DFT results

Crystal, Method, Remark, Result
cubic PrHg(110)/hexagonal Hf5Al3N(10-10) junction, r2SCAN+rVV10, -, work of separation 2.27 J/m²; shortest distance across 2.73 Å; contact potential -1.43 eV
"cubic YPtSb(110)/tetragonal SnO2(110) junction, lattice match 3", r2SCAN+rVV10, -, work of separation 2.08 J/m²; shortest distance across 2.09 Å; interface dipole -2.00 eV
CuPd(110) on W2C(101) (ζ-Fe2N structure), r2SCAN+rVV10, -, work of separation 3.67 J/m²; work of adhesion (at most twice the metal's surface energy) 3.67 J/m²; contact angle 28.0 degrees; spacing 1.80 Å
orthorhombic HfGeTe4(010)/rhombohedral Ge4As2Te7(0001) junction, r2SCAN+rVV10, -, work of separation 0.21 J/m²; shortest distance across 3.48 Å; interface dipole 0.01 eV
orthorhombic Rb2Se3(110)/orthorhombic La4O4Se3(100) junction, r2SCAN+rVV10, -, work of separation 0.32 J/m²; shortest distance across 2.62 Å; interface dipole -0.18 eV
hexagonal AuSn(10-10)/rhombohedral MoS2(0001) junction, r2SCAN+rVV10, this method failed a lab check: work of separation, work of separation 0.40 J/m²
Fm-3m Ni(111) on F-43m GaN(111)A, r2SCAN+rVV10, this method failed a lab check: work of separation, work of separation 3.47 J/m²
W(100) [Pm-3n]/triclinic HfZrO4(001) [baddeleyite (001)] junction, r2SCAN+rVV10, this method failed a lab check: work of separation, work of separation 2.97 J/m²
cubic Yb(100)/cubic CaO(100) junction, r2SCAN+rVV10, this method failed a lab check: work of separation, work of separation 0.73 J/m²
"tetragonal HfO2(100)/rhombohedral Cr2O3(01-12) junction, lattice match 2", r2SCAN+rVV10, -, work of separation 2.24 J/m²; shortest distance across 1.93 Å; interface dipole -0.687 eV
trigonal MgBr2(0001)/orthorhombic Ta3N5(001) junction, r2SCAN+rVV10, -, work of separation 0.302 J/m²; shortest distance across 3.12 Å; interface dipole -0.648 eV
cubic BeS(110)/cubic GeTe(110) junction, r2SCAN+rVV10, -, work of separation 0.24 J/m²; shortest distance across 3.34 Å; interface dipole 0.03 eV
tetragonal Hf3Te2(001)/cubic Cu(100) junction, r2SCAN+rVV10, -, work of separation 1.02 J/m²; shortest distance across 2.69 Å; contact potential -0.590 eV
"tetragonal ZnGeAs2(101)/tetragonal CuInSe2(101) junction, lattice match 2", r2SCAN+rVV10, -, work of separation 0.72 J/m²; shortest distance across 2.48 Å; interface dipole -0.09 eV
orthorhombic CaCl2(010)/hexagonal AgAlO2(10-10) junction, r2SCAN+rVV10, -, work of separation 0.716 J/m²; shortest distance across 2.37 Å; interface dipole 1.55 eV
P-3m1 HfS2(0001) on R-3 Te4O9(0001), r2SCAN+rVV10, -, work of separation 0.288 J/m²; shortest distance across 3.17 Å; interface dipole 0.0395 eV
P6222 NbGe2(0001) on Fm-3m Pd(111), r2SCAN+rVV10, -, work of separation 4.36 J/m²; shortest distance across 2.53 Å; contact potential -1.17 eV
cubic Na2O(111)/rhombohedral Th3N4(0001) junction, r2SCAN+rVV10, -, work of separation 0.987 J/m²; shortest distance across 2.74 Å; interface dipole -2.65 eV
Fm-3m NiO(100) on I41/amd BaCu2O2(001), r2SCAN+rVV10, -, work of separation 1.11 J/m²; shortest distance across 2.09 Å; interface dipole 1.44 eV
I4/mcm CoSn2(101) on Pm-3n Nb3Au(110), r2SCAN+rVV10, -, work of separation 3.28 J/m²; shortest distance across 2.49 Å; contact potential 0.27 eV
cubic Ba3SnO(100)/tetragonal InGaAs2(100) [zincblende (110)] junction, r2SCAN+rVV10, this method failed a lab check: work of separation, work of separation 1.20 J/m²
P63/mmc Ho(10-10) on Pm-3m LaAlO3(110), r2SCAN+rVV10, this method failed a lab check: work of separation, work of separation 2.54 J/m²
tetragonal RuO2(101)/orthorhombic GeS(100) junction, r2SCAN+rVV10, this method failed a lab check: work of separation, work of separation 0.989 J/m²
Fddd Sc2Se3(001) on F-43m ZnS(110), r2SCAN+rVV10, -, work of separation 1.09 J/m²; shortest distance across 2.44 Å; interface dipole -0.41 eV